{"formula": "Ag2PaF8 (silver protactinium fluoride)", "sg": "Fmm2, #42", "xc": "HSE06", "maximum magnitude of the atomic-sphere moment μ(Ag) [μB]": 0.47, "maximum magnitude of the atomic-sphere moment μ(F) [μB]": 0.12}
{"formula": "Ia-3 In2O3(100) on R-3m BaNiF6(10-10)", "xc": "r2SCAN+rVV10", "closest atomic contact across the interface [angstrom]": 2.13}
{"formula": "intermetallic TiNiZnIn", "sg": "F-43m, #216", "xc": "r²SCAN", "volume per atom [Å3/atom]": 15.0}
{"formula": "alpha-tin", "sg": "Fd-3m, #227", "case": "(001) in-plane biaxial strain of +2.4%", "xc": "LDA", "N(E) within ~0.2 eV of EF [states/eV per atom]": 0.086, "total energy per atom referenced to zero strain [meV atom⁻¹]": 7.106, "⟨σ∥⟩ (tension positive) [GPa]": 1.397}
{"formula": "tungsten aluminum boride MAB phase", "xc": "r²SCAN", "elastic stiffness C11 [GPa]": 388, "elastic stiffness C12 [GPa]": 162, "elastic stiffness C13 [GPa]": 192, "elastic stiffness C22 [GPa]": 391, "elastic stiffness C23 [GPa]": 147, "elastic stiffness C33 [GPa]": 431}
{"formula": "La2AuCuGe2", "sg": "P-6m2", "xc": "r²SCAN", "crystal density [g cm⁻³]": 8.182, "average nearest-neighbour interatomic distance [angstrom]": 2.779, "unit cell dimension a [angstrom]": 4.402, "c lattice constant [angstrom]": 8.266, "average nearest-neighbor distance at the 3-coordinate Au site [angstrom]": 2.542}
{"formula": "Al4Pt2GaSi (aluminum platinum gallium silicide)", "sg": "P-6m2, #187", "xc": "PBEsol", "E_f [eV/atom]": -0.37}
{"formula": "C12H16CdN2O8", "sg": "C2/m, #12", "xc": "r2SCAN+rVV10", "number of 2p electrons per carbon atom in filled states": 2.6, "mean energy of the filled carbon 2p states measured from the valence band edge [eV]": -4.61, "number of 2p electrons per oxygen atom in filled states": 4.9, "mean energy of the filled oxygen 2p states measured from the valence band edge [eV]": -3.03}
{"formula": "Ag2MgSnTe4 (silver magnesium tin telluride)", "sg": "I-42m, #121", "case": "temperature: 300", "xc": "r²SCAN", "lattice thermal conductivity along the c axis at 300 K (BTE, r2SCAN) [W/mK]": 1.04}
{"formula": "As2BaO8Zn2", "sg": "P21/c, #14", "case": "Cr-for-Zn substitution, 4e (0.08, 0.69, 0.06)", "xc": "r2SCAN with HSE06 band edges", "remark": "further charges may be stable", "(0/1−) CTL above the VBM [eV]": 4.08, "(1−/2−) CTL above the VBM [eV]": 4.41, "(1−/2−) CTL below the CBM [eV]": 0.78}
{"formula": "Ba2PdZn3Ge4 (barium palladium zinc germanide)", "sg": "P-4m2, #115", "xc": "r²SCAN", "small-sphere absorption in water over the 400–700 nm range [μm²/μm³]": 17, "small-sphere absorption in water over the 700–1350 nm range [μm²/μm³]": 7.4}
{"formula": "Ni5CoS8 (nickel cobalt sulfide)", "sg": "F-43m, #216", "xc": "r²SCAN", "d(log moment)/d(log volume)": 4.22, "bulk modulus B [GPa]": 91.6}
{"formula": "antifluorite sodium selenide", "sg": "Fm-3m, #225", "case": "300 K", "xc": "r2SCAN+rVV10", "third- to second-order force ratio F3/F2 in percent at classical thermal displacements": 27, "Γ_4ph as a percentage of Γ_total for heat-carrying phonons": 14, "percent of lattice heat conduction due to interband phonon tunneling": 3}
{"formula": "Ba3P14 (barium phosphide)", "sg": "P21/c, #14", "xc": "r²SCAN", "√⟨u²⟩ per Cartesian component for Ba at 0 K [angstrom]": 0.046, "√⟨u²⟩ per Cartesian component for P at 0 K [angstrom]": 0.058}
{"formula": "B19 AuTi", "sg": "Pmma, #51", "xc": "r²SCAN", "D(EF) with spin-orbit interaction [per eV per atom]": 0.69}
{"formula": "Sr2GeN2", "sg": "Cmce", "case": "electrons", "xc": "r2SCAN + spin-orbit coupling", "remark": "The undoped crystal's own electrons and holes change the coefficient by 10 μV/K or more up to 10²⁰ per cm³ at 300 K, up to 10²⁰ at 600 K and up to 10²⁰ at 900 K, and the second set's often at heavier doping and lower temperature too. Those values hang on the overlap, and on giving electrons and holes the same relaxation time. r2SCAN can close a real gap. HSE06 gives these bands a gap of 0.01 eV", "maximum S²σ/τ at 300 K [×10¹⁰ W/(m K² s)]": 9.9, "maximum S²σ/τ at 600 K [×10¹⁰ W/(m K² s)]": 13, "maximum S²σ/τ at 900 K [×10¹⁰ W/(m K² s)]": 19}
{"formula": "PtS6Se2Ti3", "sg": "P3m1, #156", "xc": "vdW-DF-C09", "N(E) within ~0.4 eV of EF [states/eV per atom]": 0.292}
{"formula": "Cs2LiH3 (cesium lithium hydride)", "sg": "Cmcm, #63", "xc": "r²SCAN", "hull distance [meV atom⁻¹]": 23, "E_coh per atom [eV/atom]": 1.97, "crystal density [g cm⁻³]": 3.15}
{"formula": "PdAu2Te6 (palladium gold telluride)", "sg": "P-31m, #162", "xc": "r2SCAN+rVV10", "N(EF) [per eV per atom]": 0.51}
{"formula": "intermetallic CaNb6Sn6", "sg": "P6/mmm, #191", "xc": "r²SCAN", "ħω_p (intraband, unscreened) [eV]": 2.64, "lowest of the three principal unscreened plasma energies [eV]": 1.86, "lowest volume plasmon energy Ep [eV]": 16.81, "αs (opaque sample) [%]": 46, "visible light transmittance of a 10 nm film [%]": 27, "spectral width of the hyperbolic regime [eV]": 0.00}
{"formula": "AlNOZn", "sg": "Pmm2, #25", "xc": "evGW0 from r2SCAN", "Eg^dir (evGW₀) [eV]": 3.39}
{"formula": "junction between Ge0.90625Sn0.09375 and Al0.25Ga0.75As, coherently strained to (110)-oriented Ge", "xc": "HSE06 + spin-orbit coupling", "VBO (Ge0.90625Sn0.09375 relative to Al0.25Ga0.75As) [eV]": 0.946, "calculated Eg(Ge0.90625Sn0.09375) [eV]": 0.364, "calculated Eg(Al0.25Ga0.75As) [eV]": 1.625}
{"formula": "RbPb2NpCl8 (rubidium lead neptunium chloride)", "sg": "Pmmm, #47", "xc": "r2SCAN+rVV10", "net magnetic moment μ [Bohr magnetons per atom]": 0.33}
{"formula": "Ag2PdP2O7", "sg": "C2/c", "xc": "r2SCAN + spin-orbit coupling", "remark": "The undoped crystal's own electrons and holes change the coefficient by 10 μV/K or more up to 10¹⁸ per cm³ at 900 K, and the second set's often at heavier doping and lower temperature too. Those values hang on the gap, and on giving electrons and holes the same relaxation time. r2SCAN usually makes a gap too narrow. HSE06 gives these bands a gap of 3.13 eV", "largest principal value of the undoped σ/τ tensor at 900 K [×10¹⁸ per Ω m s]": 0.0013, "electrical conductivity divided by relaxation time (undoped, second-best conducting axis, 900 K) [×10¹⁸ per Ω m s]": 0.00037, "σ3/τ (undoped, 900 K) [×10¹⁸ per Ω m s]": 0.00021}
{"formula": "L12 TbTl3", "xc": "PBEsol", "remark": "not the ground state; doubtful", "Fermi velocity averaged over the Fermi surface [10⁵ m/s]": 1.856, "degree of spin polarisation around EF [%]": -77.08}
{"formula": "Ti2Ni2Si", "sg": "Immm", "xc": "PET-OMat-S (machine-learned potential)", "volume per atom [Å3/atom]": 13.6}
{"formula": "Cd6H2O19Si6", "sg": "P-1, #2", "xc": "r²SCAN", "calculated bandgap [eV]": 3.06}
{"formula": "Ca4CoO14Si4Zn", "sg": "P-4, #81", "xc": "r2SCAN+U", "elastic stiffness C16 [GPa]": 0.6}
{"formula": "intermetallic TiCoPdSn", "sg": "F-43m, #216", "xc": "r2SCAN + spin-orbit coupling", "magnetocrystalline anisotropy constant [MJ/m³]": -0.19, "E_MAE [meV per magnetic atom]": -0.075}
{"formula": "TlThF5", "sg": "P21/c", "xc": "r²SCAN", "calculated direct band gap with SOC [eV]": 4.94}
{"formula": "Pt5Si3", "sg": "Fmmm", "xc": "r²SCAN", "shear elastic modulus [GPa]": 64, "Young's modulus E [GPa]": 173}
{"formula": "intermetallic Pd9HfPb2", "sg": "P-3m1, #164", "xc": "r²SCAN", "E_f [eV/atom]": -0.50}